Simulation summary

Within r²SCAN+U, triclinic VPdF$_6$ [P-1] (for T = 300 K) is found to have a κ$_L$ along a in a single 100 nm grain of 3.5 W/mK, a κ$_L$ along b in a single 100 nm grain of 3.6 W/mK and a single-grain lattice thermal conductivity κ$_l$ (c axis, 100 nm grain) of 4.4 W/mK.

ScAu4Si2 [Cmmm] was studied in r²SCAN, where its ε$_2$^inter(3 eV) equals 15 and its ε$_2$^inter(5 eV) equals 6.6.

hexagonal ZnCaSi [P6$_3$/mmc] was studied in LDA, where its atomic volume equals 20 A^3/atom.

monoclinic La$_6$Ge$_3$TeS$_2$ [C2/m] was studied in r²SCAN+rVV10, where its density of electronic states at ε$_F$ equals 0.16 per eV per atom.

Within r²SCAN + spin-orbit coupling, monoclinic Zn$_2$Cd$_2$Te$_3$Se [C2] is found to have an intrinsic conductivity per unit relaxation time (σ/τ) at T = 600 K of 4.5e-05 ×10¹⁸ per Ω m s and an intrinsic conductivity per unit relaxation time (σ/τ) at T = 900 K of 0.0035 ×10¹⁸ per Ω m s.

Within r²SCAN, for the best-conducting or the mean polarisation, tetragonal Ge$_2$AsO$_6$ [P4$_2$/mnm] is found to have an energy of the first plasmon for the polarisation of highest conductivity or averaged over polarisations of 1.52 eV.

Within r²SCAN+U, monoclinic NbCeCa$_2$O$_6$ [Pc] is found to have a nearest-neighbour Nb–O distance of 1.97 angstrom, a nearest-neighbour Ca–O distance of 2.27 angstrom and a nearest-neighbour Ce–O distance of 2.31 angstrom.

tetragonal Ga$_2$InTi$_5$ [I4/mcm] was studied in r²SCAN, where its bulk resistivity times mean free path along the axis where the product is largest equals 32.5 ×10⁻¹⁶ Ω m².

orthorhombic RhAlMgO$_4$ [Imma] (temperature: 300, grain: 20) was studied in r²SCAN, where its κ$_L$ along c at 300 K (r2SCAN-BTE) equals 44.07 W/mK.

Within PBEsol, BiAsO4 [I41/a] (-1.5% biaxial strain in the (110) plane, other dimensions held) is found to have a static relative permittivity of 25.

Within r²SCAN+rVV10, NaClO2·3H2O [P-1] (remark: without LO-TO splitting) is found to have a maximum zone-center phonon frequency (no LO-TO splitting) of 3617 cm^-1.

tetragonal MoGeSi [P4/nmm] was studied in r²SCAN, where its rigidity modulus equals 171 GPa and its elastic modulus (E) equals 396 GPa.